First-principles data

[derived from AMSET without the carriers' screening of phonons (r2SCAN's bands fitted to HSE06's, with spin-orbit coupling), and from the phonons' Boltzmann equation (r2SCAN)] Ba2YInSe5 in Cmc21: peak figure of merit with holes at 600 K for the lattice scaled from 300 K = 0.158
[r2SCAN] SrMg₂Ag₃ in P6/mmm, No. 191: absorption of a small sphere in water (400 to 700 nm) = 39 μm²/μm³, absorption of a small sphere in water (700 to 1350 nm) = 1.8 μm²/μm³
[r2SCAN] Sr₂Ga₂O₅(010) surface in Pbca, No. 61, Sr-terminated, with a half-occupied layer of Sr and O beneath, from the bulk band edges: surface electron affinity = -0.40 eV
[r2SCAN] La₃Rh₄Sb₄ in Immm, No. 71, Sb-121 Moessbauer spectrometry: mean isomer shift against InSb = 1.76 mm/s
[HSE06 + SOC] rock-salt ZnO, hole-type charge carriers: Seebeck coefficient at 900 K (doping 1e+18 per cm³) = 901 μV/K, Seebeck coefficient at 900 K (doping 1e+19 per cm³) = 703 μV/K, Seebeck coefficient at 900 K (doping 1e+20 per cm³) = 504 μV/K, Seebeck coefficient at 900 K (doping 1e+21 per cm³) = 306 μV/K
[r2SCAN+rVV10] NiCoTe₄ in P2/m, No. 10: field gradient Vzz (Ni) = 1.04 ×10²¹ V/m², field gradient's asymmetry (Ni) = 0.37, quadrupole coupling size (Ni) = 4.08 MHz, highest NQR line (Ni) = 2.08 MHz, field gradient Vzz (Co) = 2.24 ×10²¹ V/m², field gradient's asymmetry (Co) = 0.17
[r2SCAN+rVV10] Np3Te4 in I-43d: states at the Fermi level = 0.56 per eV per atom
[r2SCAN+rVV10] Pb2HgO2IBr in Cm: electron mass (along b) = 0.44 m_e, electron mass (at 7° from the normal to the bc plane) = 0.46 m_e, electron mass (at 7° from c) = 0.67 m_e
[r2SCAN+D3(BJ)] ZrP₂O₆H₂ in P3̄m1, No. 164, -0.8% biaxial strain in the (0001) plane: calculated smallest direct gap = 4.993 eV
[r2SCAN] Y₅O₄(SeO₃)₂Br₃ in C2/m, No. 12: distance to the next valence band = 0.00 eV
[r2SCAN] CaBi₂TaO₈ in Cmmm, No. 65: states at Fermi level with spin-orbit coupling = 0.15 per eV per atom
[r2SCAN+rVV10] F-43m BAs(110) on Pnma SrCaSn(100): work of separation = 0.848 J/m², shortest distance across = 2.69 Å, interface dipole = 2.41 eV
[r2SCAN+U] MgNiGe₂O₆ in C2/c, No. 15: Neel temperature = 13 K, mean field temperature = 21 K, Curie Weiss temperature = 2.3 K, magnon bandwidth = 8.1 meV, fastest magnon speed = 1.9 km/s, slowest magnon speed = 1.0 km/s
[r2SCAN+U] NaMnCl₃ in R3̄, No. 148: mean electron mass = 9.00 m_e
[r2SCAN] InTaS2 in P-6m2: plasma frequency = 3.69 eV, rms Fermi velocity = 5.67 ×10⁵ m/s, resistivity times mean free path = 21.9 ×10⁻¹⁶ Ω m², lowest plasma frequency = 2.86 eV, highest plasma frequency = 4.04 eV, resistivity times mean free path along best axis = 18.1 ×10⁻¹⁶ Ω m²
[PBEsol] Sc2Ru2Al in Immm, +0.8% biaxial strain in the (001) plane: calculated band gap = 0.00 eV
[r2SCAN+rVV10 with HSE06 band edges] MgCdZn₂Se₄ in I4̄2m, No. 121, F_Se, in the growth that favours it most: formation energy with Fermi level at valence band top (charge +1) = 0.44 eV, formation energy with Fermi level at valence band top (charge -1) = 4.29 eV
[r2SCAN+rVV10] Pm-3m AuZn(110) on Cmcm TiSi2(021): work of separation = 2.02 J/m², shortest distance across = 2.36 Å, contact potential = 0.103 eV
[r2SCAN+U+rVV10] Cs2CrI4 in I4/mmm: electrons per atom (filled shells, Cs 5p) = 6.0, band centre from the Fermi level (filled shells, Cs 5p) = -8.85 eV, electrons per atom (filled shells, Cr 3d) = 4.7, band centre from the Fermi level (filled shells, Cr 3d) = -2.45 eV, electrons per atom (filled shells, I 5p) = 5.6, band centre from the Fermi level (filled shells, I 5p) = -2.76 eV
[HSE06] AgHg₂InSe₂S₂ in Pc, No. 7: calculated band gap = 0.67 eV
[HSE06 + SOC] Cu₂ZnSnTe₂Se₂ in C2, No. 5: undoped Seebeck coefficient (third, 300 K) = -624 μV/K, undoped Seebeck coefficient (third, 600 K) = -291 μV/K, undoped Seebeck coefficient (third, 900 K) = -160 μV/K
[LDA] InSbS3 in C2/m (remark: without LO-TO splitting): top optical phonon = 313 cm-1
[v2-sregTM] Ag₅Se₂S(100) surface in Imm2, No. 44, 10.9 Å film: density of states within about 0.2 eV of the Fermi level = 0.512 states/eV per atom
[HSE06+BSE] montroydite (HgO) in Pnma, +1.12% shear strain between [100] and [001]: binding energy of the lowest direct exciton = 0.529 eV
[r2SCAN] YSc₂Au₃ in P4/mmm, No. 123: bulk modulus = 109 GPa
[r2SCAN+rVV10] Fm-3m Cu(110) on Pnma Co2Si(100), fit 4: work of separation = 4.25 J/m², shortest distance across = 2.29 Å, contact potential = 0.482 eV
[r2SCAN with HSE06 band edges] CaBiO₃ in P2₁/c, No. 14, Va_Bi, site 2a at 0 0 0, in equilibrium with the phases into which the crystal would decompose (remark: further charges may be stable; The perfect crystal gains by a distortion that a defect or a carrier set off in another calculation, so it is probably unstable at 0 K, and these numbers are for the undistorted form): formation energy with Fermi level in mid gap = 1.14 eV
[PBEsol+DMFT at 600 K with a fixed double counting] Cu₂C₃S₃ in P1̄, No. 2: magnetic ions' share of the states at the poorer edge of the gap by DMFT, taken as 0 if there is no gap or a wide band sets it = 0.00 %
[r2SCAN+rVV10 shifted to the HSE06 gap] CeSe₂Br₂ in C2/m, No. 12: refractive index at 589 nm (along b) = 2.69, refractive index at 589 nm (perpendicular to the bc plane) = 2.84, refractive index at 589 nm (along c) = 2.84
[r2SCAN] Mn₂₃B₆ in Fm3̄m, No. 225: magnetisation = 0.24 T, spin polarisation at Fermi level = -35 %
[PBEsol] Sc₂S₂Te in Immm, No. 71: volume = 24.1 Å³/atom
[r2SCAN] Sr₂Au₄GaSn₃ in P4̄m2, No. 115: mean Bader charge (Sr) = 1.45 e, mean Bader charge (Au) = -1.03 e, mean Bader charge (Ga) = 0.29 e, mean Bader charge (Sn) = 0.32 e